Compound, Space group, Method, Remark, Result
DyYGaAlO6, P-1, DFT (r2SCAN), -, unit cell volume 211.4 Å³; number of atoms in the cell 20
Ba2MgO2Cl2, #12, DFT (PBEsol), -, unit cell volume (Z = 2) 308.1 Å³; volume per atom 22.01 Å³
LuCo2, #194, DFT (r2SCAN), -, unit cell volume 177.2 Å³; number of formula units Z 4
B20 RuGe, P213, PET-OMat-S (machine-learned potential), -, unit cell volume 117.0 Å³; number of formula units Z 4; volume per atom 14.62 Å³
YGeTe, #164, r²SCAN+rVV10, -, unit cell volume 172.1 Å³; number of formula units Z 2
Sc2Be3C3, P63/mcm, DFT (r2SCAN), -, unit cell volume (Z = 2) 167.5 Å³
As2OS2, #8, r²SCAN+rVV10, -, unit cell volume (Z = 2) 250.5 Å³
Zr7Pd16InGa8, #225, DFT (PBEsol), -, unit cell volume (Z = 4) 2063 Å³; volume per atom 16.12 Å³
Ba2MnF7, #15, r²SCAN+U, -, unit cell volume 1239 Å³; number of atoms in the cell 80
KCdF2Br, #123, rSCAN, -, unit cell volume 109.1 Å³; number of atoms in the cell 5; volume per atom 21.82 Å³
Hg2W3O8, P63mc, r²SCAN+U, -, unit cell volume (Z = 2) 335.7 Å³
MgAlON, Pca21, hybrid DFT (HSE06), -, unit cell volume 177.4 Å³; number of formula units Z 4
UAu2, #63, hybrid DFT (HSE06), doubtful, unit cell volume 276.4 Å³; number of atoms in the cell 12
HfTiRuPtSb2, #9, hybrid DFT (HSE06), -, unit cell volume (24 atoms) 478.8 Å³
NaLi2BiBr6, #148, PET-MAD-S 1.6+D3(BJ) (machine-learned potential), -, "unit cell volume (hexagonal axes, Z = 3) 842.1 Å³"
CaVZnF6, #149, hybrid DFT (HSE06), -, unit cell volume 121.1 Å³; number of atoms in the cell 9
Zr3NiPtAuZn3, P-6, DFT (r2SCAN), -, unit cell volume (Z = 1) 152.7 Å³
Hf2SbSe2, R-3m, r²SCAN+rVV10, -, "unit cell volume (hexagonal axes, Z = 3) 373.9 Å³"
Sc4YN5, #12, PET-MAD-S 1.6 (machine-learned potential), -, unit cell volume (20 atoms) 239.4 Å³
Ga2Si4O11, #2, r²SCAN+D3(BJ), -, unit cell volume (Z = 1) 227.6 Å³; volume per atom 13.39 Å³
KAsN2, I-42d, DFT (r2SCAN), -, unit cell volume (Z = 4) 231.2 Å³
Tl2Cu2HfS4, #12, PET-MAD-S 1.6 (machine-learned potential), -, unit cell volume 381.0 Å³; number of atoms in the cell 18
Ag5PO4Te, #129, AM05, -, unit cell volume (22 atoms) 350.1 Å³
PtHgF6, #148, DFT (PBEsol), -, "unit cell volume (hexagonal axes, Z = 3) 343.8 Å³"
Cr2Co2NiPt3, #69, DFT (PBEsol), doubtful, unit cell volume (Z = 4) 404.8 Å³
gamma-GeTe, Pnma, rev-vdW-DF2, -, unit cell volume 216.7 Å³; number of formula units Z 4
Ta3Nb3Ga2, #25, PET-MAD-S 1.6 (machine-learned potential), -, unit cell volume (8 atoms) 138.1 Å³
orthorhombic Gd2TiO5, -, hybrid DFT (HSE06), -, unit cell volume (Z = 4) 444.5 Å³
PaCu2Ga2, #139, DFT (r2SCAN), -, unit cell volume (10 atoms) 166.5 Å³
Cs2Li4Br5Cl, #121, DFT (r2SCAN), -, unit cell volume 699.9 Å³; number of atoms in the cell 24
bismuth manganite, #221, rev-vdW-DF2, -, unit cell volume 58.13 Å³; number of atoms in the cell 5; volume per atom 11.63 Å³
KRhI4, #13, r²SCAN+rVV10, -, unit cell volume 451.6 Å³; number of atoms in the cell 12